[PET-OMat-S (machine-learned potential)] orthorhombic CdSnSrSb2 in Cmc21: Debye temperature from elastic constants = 174.8 K
[DFT-PBEsol] orthorhombic TaTiGe2Si2 in F222: Debye temperature from elastic constants = 507.9 K
[hybrid DFT (HSE06)] orthorhombic ordered Mg0.2Zn0.8S0.6Se0.4 in Imm2: Debye temperature from elastic constants = 314.2 K
[DFT-PBEsol] orthorhombic ordered In0.75Ga0.25P0.75Sb0.25 in Pmm2: Debye temperature from elastic constants = 274.6 K
[DFT-PBEsol] orthorhombic Al9Nb2Ta in Fmmm: Debye temperature from elastic constants = 593.6 K
[hybrid DFT (HSE06)] CsNaMg2As2 in P4mm: Debye temperature from elastic constants = 200.8 K
[DFT (r2SCAN)] hexagonal BiHgKF6 in P-6: Debye temperature from elastic constants = 251.8 K
[MACE-MPA-0 (machine-learned potential)] monoclinic Sn2Ge4Se2TeS3 in Cm: Debye temperature from elastic constants = 189.0 K
[EAM (force field)] Pt5PdCo5Ni in Cm: Debye temperature from elastic constants = 292.8 K
[DFT-PBEsol] orthorhombic ZrHfSi in Ima2: Debye temperature from elastic constants = 413.3 K
[DFT-PBEsol] trigonal GaB3N3As in P3m1: Debye temperature from elastic constants = 757.4 K
[hybrid DFT (HSE06)] orthorhombic IrRu5W2 in Amm2: Debye temperature from elastic constants = 507.7 K
[DFT-PBEsol] tetragonal CoFeSrP2 in I-4m2: Debye temperature from elastic constants = 452.0 K
[DFT-PBEsol] Rb2ZnSnTe4 in I-42m: Debye temperature from elastic constants = 141.9 K
[DFT-PBEsol] monoclinic SnInPt2Ba in P21/m: Debye temperature from elastic constants = 154.6 K
[PET-OMAD-S (machine-learned potential)] orthorhombic Al4Ga2InP7 in Imm2: Debye temperature from elastic constants = 423.1 K
[DFT-PBEsol] monoclinic Al4Cu2Ti3 in C2/m: Debye temperature from elastic constants = 576.4 K
[DFT-PBEsol] orthorhombic V2HfN2 in Immm: Debye temperature from elastic constants = 565.0 K
[DFT-PBEsol] cubic AlNiFeTi in F-43m: Debye temperature from elastic constants = 478.0 K
[vdW-DF2] tetragonal Al2GaZr in P4/mmm: Debye temperature from elastic constants = 347.2 K
[SOGGA] tetragonal TaZr in P4/nmm: Debye temperature from elastic constants = 258.5 K
[hybrid DFT (HSE06)] BaSrCu in I4mm: Debye temperature from elastic constants = 146.2 K
[DFT-PBEsol] monoclinic Al2SSeTe in Cm: Debye temperature from elastic constants = 243.0 K, harmonic average of the effective mass of holes over crystal directions = 0.676 mₑ
[DFT-PBEsol] hexagonal AlNiSc in P63/mmc: Debye temperature from elastic constants = 431.6 K
[DFT-PBEsol] tetragonal IrTa in I41/amd: Debye temperature from elastic constants = 300.9 K
[DFT (r2SCAN)] hexagonal RhIr in P-6m2: Debye temperature from elastic constants = 379.1 K
[PET-OMAD-S (machine-learned potential)] GaAl3PAs3 in Pm: Debye temperature from elastic constants = 369.9 K
[DFT-PBEsol] tetragonal TlLi2AsS4 in I-42m: Debye temperature from elastic constants = 224.3 K
[MACE-MPA-0 (machine-learned potential)] triclinic AgYNa2I2Br4 in P1: Debye temperature from elastic constants = 112.5 K
[DFT (r2SCAN)] monoclinic GaMg2Y3 in C2/m: Debye temperature from elastic constants = 315.6 K
[DFT (LDA)] trigonal Sn3Ge8C in P3m1: Debye temperature from elastic constants = 290.1 K
[DFT-PBEsol] hexagonal AgBa2LiP2 in P-6m2: Debye temperature from elastic constants = 295.1 K